First-principles data

r2SCAN+rVV10 run on hexagonal ordered MoSe₀.₅S₁.₅ [P6̄m2], at 600 kelvin finished: wavenumber below which vibrational modes carry 50% of the heat current = 105 cm⁻¹, wavenumber below which vibrational modes carry 90% of the heat current = 164 cm⁻¹